First-principles data

## ScNiGe2 (R-3m)
r2SCAN results
electronic DOS at the Fermi energy: 0.36 per eV per atom

## MgNiIr2 (C2/m)
r2SCAN results
net spin moment: 0.27 μB/atom

## amorphous Hf–O (33.3 at.% Hf and 66.7 at.% O), O vacancy defect, averaged over sites
HSE06 results
remark: this method missed its lab check; a learned potential made the glass
vertical trap level above the valence band edge for q = +1 → +2: 2.96 eV
vertical (Franck–Condon) +1 → +2 transition level below the CBM: 2.68 eV
vertical trap level above the valence band edge for q = +1 → 0: 5.27 eV
vertical (Franck–Condon) +1 → 0 transition level below the CBM: 0.37 eV
vertical trap level above the valence band edge for q = 0 → +1: 2.86 eV
vertical (Franck–Condon) 0 → +1 transition level below the CBM: 2.77 eV

## ZnNi3(P2O7)2 (P2_1/c)
HSE06 results
maximum absolute site-projected moment within Ni spheres: 1.74 μB

## Mo4MnSi3 (I4/mcm)
r2SCAN results
V/N: 13.8 Å3/atom

## Sc2Ti2O7 (C2/m)
r2SCAN results
dν/dP of the highest-wavenumber mode: 6.3 cm-1/GPa
−d ln ω_max/d ln V: 1.01
min. Grüneisen γ (modes ≥ 50 cm-1): -4.2
B: 143 GPa

## BaNiIr2 (R-3m)
r2SCAN results
unsigned on-site spin magnetic moment (Ni, w/ SOC): 0.55 μB
unsigned on-site spin magnetic moment (Ir, w/ SOC): 0.32 μB

## Y2Te5O13 (P-1)
G₀W₀@r2SCAN, before the exciton results
theoretical G0W0 band gap without excitonic effects: 4.93 eV